Crystal; Space group; Method; Result
CsRbCa₂Bi₂; P4mm; DFT-LDA; "unit cell volume 243.6 Å³; number of formula units Z 1"
MgTi2VN4; R-3m; DFT (PBEsol); "volume of the unit cell (hexagonal axes) 221.5 Å³; number of atoms in the cell 24"
La₂Re₇; R3̄m; r2SCAN meta-GGA; "unit-cell volume (hexagonal axes) 1016 Å³; number of formula units Z 6; volume per atom 18.81 Å³"
HfSi₂N₄; I4̄2d; DFT (PBE); "cell volume V 294.9 Å³; number of atoms in the cell 28"
HfPd₅; F4̄3m; DFT (PBE); "cell volume (24 atoms) 395.1 Å³; volume per atom 16.46 Å³"
LiMg₂Zn; Fm3̄m; PET-OMat-S (machine-learned potential); volume of the unit cell (Z = 4) 289.3 Å³
carbon dioxide phase V; -; rev-vdW-DF2; "unit cell volume 92.71 Å³; number of formula units Z 4"
KNa₅Bi₂; R3m; r2SCAN+rVV10; "volume of the unit cell (hexagonal axes) 1399 Å³; number of formula units Z 6; volume per atom 29.15 Å³"
V6O11; P-1; r2SCAN meta-GGA; "volume of the unit cell 339.0 Å³; number of atoms in the cell 34"
TiMoC; R3m; SCAN; "cell volume V (hexagonal axes, Z = 3) 113.8 Å³; volume per atom 12.64 Å³"
Mg₄HgS₅; R3m; HSE06 hybrid DFT; "conventional cell volume (hexagonal axes) 700.2 Å³; number of formula units Z 3"
LaRuCuB₂; I4̄m2; vdW-DF; conventional cell volume (10 atoms) 153.2 Å³
Y2ScN3; C2/m; B3LYP; "unit cell volume 331.4 Å³; number of formula units Z 4"
Zr₂AlSb; Pmn2₁; PET-MAD-S 1.6 (machine-learned potential); unit cell volume (8 atoms) 169.5 Å³
In₃B₄N₆As; R3m; DFT (PBEsol); "volume of the unit cell (hexagonal axes) 461.2 Å³; number of atoms in the cell 42"
defect chalcopyrite CdGa2Se4; I-4; HSEsol; "unit cell volume 353.1 Å³; number of atoms in the cell 14; volume per atom 25.22 Å³"
BaCa3Ag4Sn4; C2; MACE-MPA-0 (machine-learned potential); "unit-cell volume 640.8 Å³; number of formula units Z 2"
LuCo₅; P6/mmm; DFT (PBEsol); volume of the unit cell (Z = 1) 76.95 Å³
In₂Al₂P₃As; Pmm2; WC; "unit cell volume 189.5 Å³; number of atoms in the cell 8"
Pd₃Pt₃GeSi₂; P6̄; DFT (PBE); unit-cell volume (Z = 1) 135.1 Å³
Ta₂VIr₂PtAl₂Sb; I4̄m2; r2SCAN meta-GGA; cell volume V (18 atoms) 328.9 Å³
delafossite GaCuO₂; R3̄m; DFT (PBEsol); "unit-cell volume (hexagonal axes, 12 atoms) 130.7 Å³; volume per atom 10.90 Å³"
TlBGaAl₂As₅; R3m; r2SCAN meta-GGA; unit cell volume (hexagonal axes, Z = 3) 673.0 Å³
Ag₃Ge₅As₆; I4̄3m; HSE06 hybrid DFT; "volume of the conventional unit cell 1235 Å³; number of atoms in the cell 56"